r2SCAN+rVV10 shifted to the HSE06 gap gives Ta2Rb3AsS11 (space group #9) a direct absorption onset at α = 1 μm⁻¹ of 2.85 eV, a calculated onset energy in excess of the band gap E_g of 0.08 eV, a direct absorption onset at α = 10 μm⁻¹ of 2.91 eV, an α at 589 nm (direct transitions only) of 0.00 per μm and an ideal PCE at 0.5 μm absorber thickness (direct transitions only) of 6.1 %. LDA predicts that HfSc2Mg2 (space group #139) has a DOS within ~0.2 eV of E_F of 0.897 states/eV per atom. r2SCAN predicts that CaPt4Al6 (space group P-6m2) has a reflectance at 450 nm of 53 %, a reflectance at 550 nm of 54 %, a reflectance at 633 nm of 68 % and a reflectance at 650 nm of 70 %. r2SCAN predicts that BaMg4Ag (space group Pmma) has an average net Bader charge per Ba atom of 1.05 e, an average net Bader charge per Mg atom of 0.64 e and an average net Bader charge per Ag atom of -3.61 e. r2SCAN predicts that Pt2NiTi3 (space group #65) has an elastic modulus c11 of 249 GPa, an elastic modulus c12 of 164 GPa, an elastic modulus c13 of 155 GPa, an elastic modulus c22 of 247 GPa, an elastic modulus c23 of 152 GPa and an elastic modulus c33 of 309 GPa. PBEsol predicts that CoFe2Mn (space group #139) (remark: doubtful) has a mean atomic volume of 10.5 Å³/atom. r2SCAN + SOC predicts that Ba3Bi2TeO9 (space group P-3c1) has a valence-band spin-splitting energy of 0.00 meV, a k-linear spin-splitting coefficient of the valence band of 0.00 eV Å, a conduction-band spin splitting Δ_c of 0.00 meV and a spin-splitting coefficient α_CB of 0.00 eV Å. r2SCAN gives YIrGa6 (space group P4/mmm) a volume-specific absorption cross-section σ_abs/V of a small sphere in H₂O (400–700 nm) of 14 μm²/μm³ and a volume-specific absorption cross-section σ_abs/V of a small sphere in H₂O (700–1350 nm) of 5.4 μm²/μm³. r2SCAN predicts that crystalline W on amorphous HfSiO4 with 2 O/nm² between them (remark: a learned potential made the glass) has a work function of the separated electrode of 4.843 eV and an ideal work of separation with unrelaxed surfaces of 1.670 J/m². PBEsol predicts that CuRhTe4 (space group #10) (at 2 GPa) has a DOS within ~0.2 eV of E_F of 0.454 states/eV per atom. PET-MAD-S 1.6 (machine-learned potential) gives 2H-SiC (+1.6% biaxial strain in the (11-20) plane) an E_strain of 8.297 meV atom⁻¹ and a ⟨σ_∥⟩ (tension positive) of 7.861 GPa. r2SCAN predicts that Co3MnTe4 (space group P-43m) (at 300 K) has a 50% thermal conductivity accumulation frequency of 34 cm⁻¹ and a 90% thermal conductivity accumulation frequency of 67 cm⁻¹. r2SCAN+U predicts that FeMgPb2O6 (space group #146) has a Pb 6s partial density of states at the Fermi level per eV per Pb atom of 0.071, a Pb 6p partial density of states at the Fermi level per eV per Pb atom of 0.007, a Fe 3d partial density of states at the Fermi level per eV per Fe atom of 0.050 and an O 2p partial density of states at the Fermi level per eV per O atom of 0.042. r2SCAN predicts that MgCd4Te5 (space group #160) has a mass density of 5.281 g/cm³, an average distance from each atom to its closest neighbor of 2.827 Å, a unit-cell parameter a of 4.627 Å, a unit-cell parameter c of 56.58 Å and an average Mg-site bond length (4 nearest neighbors) of 2.808 Å. r2SCAN+U+rVV10 gives NaTlMnBr4 (space group P21/m) a formation energy per atom of -1.27 eV per atom. r2SCAN+rVV10 with HSE06 band edges predicts that an interstitial H atom in As2Se3 (space group #12) (in the growth that favours it most) has a formation energy at the VBM for charge state +1 of 0.83 eV and a formation energy at the VBM for charge state -1 of 2.24 eV.